Calculated properties

| Compound | Space group | Method | Remark | Result |
|---|---|---|---|---|
| Mn2NiSn | No. 123 | HISS | doubtful: it relaxed to a cell whose proportions differ from the given one's by over 8% | unit cell volume 69.00 Å³; number of formula units Z 1 |
| AlB2PAs2 | No. 44 | r2SCAN | - | cell volume V 189.3 Å³; number of formula units Z 2; volume per atom 15.78 Å³ |
| palladium | - | r2SCAN | - | conventional cell volume 60.28 Å³; number of atoms in the cell 4 |
| ScY2Al2N5 | No. 160 | PBEsol | - | unit cell volume (hexagonal axes) 421.8 Å³; number of atoms in the cell 30; volume per atom 14.06 Å³ |
| Y4BSe3 | No. 65 | PET-OMat-S (machine-learned potential) | - | conventional cell volume 369.6 Å³; number of formula units Z 2 |
| Sr3RhSn3 | No. 12 | r2SCAN+rVV10 | - | conventional cell volume (28 atoms) 836.9 Å³ |
| Tl2CaGeTe4 | No. 121 | r2SCAN+rVV10 | - | cell volume (Z = 2) 521.6 Å³ |
| magnesium orthogermanate | No. 164 | PBEsol | - | unit cell volume (14 atoms) 154.7 Å³ |
| Ti4MnIn3 | P4/mmm | r2SCAN | - | cell volume V (8 atoms) 148.4 Å³; volume per atom 18.55 Å³ |
| C2S | No. 11 | MACE-MPA-0 (machine-learned potential) | - | unit cell volume 189.1 Å³; number of atoms in the cell 14 |
| beryllium carbide | No. 225 | PET-MAD (a learned potential that was trained on r2SCAN), at its own relaxed structure and not DFT's | - | conventional cell volume (Z = 4) 81.00 Å³ |
| HfNi5Si | P4/mmm | r2SCAN | - | unit cell volume 86.87 Å³; number of atoms in the cell 7 |
| FeRh2Pb | No. 139 | r2SCAN | - | volume of the conventional unit cell 125.2 Å³; number of formula units Z 2 |
| Ta2Nb2SiN2 | F222 | PBEsol | - | conventional cell volume 384.1 Å³; number of atoms in the cell 28; volume per atom 13.72 Å³ |
| Sc4Co3Ga | No. 123 | PBEsol | - | unit-cell volume (Z = 1) 123.8 Å³ |
| NaMnPbO4 | No. 63 | PBE+U | - | unit-cell volume (28 atoms) 441.0 Å³ |